According to r²SCAN, orthorhombic Na$_2$PdS$_2$ (Cmc2$_1$, #36) has an elastic shear modulus of 17.7 GPa, a Young's modulus (Y) of 46.8 GPa, a Poisson's ratio ν of 0.32, a density ρ of 3.61 g/cm³, an inverse volume compressibility of 41.5 GPa and a universal elastic anisotropy index of 1.7.
According to r²SCAN, tetragonal Ca$_4$Rh (I4$_1$/amd, #141) has an elastic shear modulus of 15.9 GPa, a Young's modulus (Y) of 39.7 GPa, a Poisson's ratio ν of 0.25, a density ρ of 2.57 g/cm³, an inverse volume compressibility of 26.3 GPa and a universal elastic anisotropy index of 0.25.
At the r²SCAN level, quaternary Heusler MnCoNiSn shows an elastic shear modulus of 78.2 GPa, a Young's modulus (Y) of 201 GPa, a Poisson's ratio ν of 0.28, a density ρ of 8.79 g/cm³, an inverse volume compressibility of 154 GPa and a universal elastic anisotropy index of 0.90.
According to r²SCAN, monoclinic MnPd$_6$Sb$_2$ (C2/m, #12) has an elastic shear modulus of 33.9 GPa, a Young's modulus (Y) of 94.1 GPa, a Poisson's ratio ν of 0.39, a density ρ of 10.6 g/cm³, an inverse volume compressibility of 138 GPa and a universal elastic anisotropy index of 1.1.